Simulation summary

formula & space group & method & remark & energy of mixing ΔE$_{mix}$ (reference states: VNi$_{2}$Si$_{3}$ and VPt$_{2}$Si$_{3}$, both in space group P$\bar{4}$m2) [meV per atom] \\
\hline
orthorhombic NiPt$_{3}$Si$_{6}$V$_{2}$ & Fmm2 & r²SCAN & doubtful: the reference from which the result counts may be unsound & 9.735 \\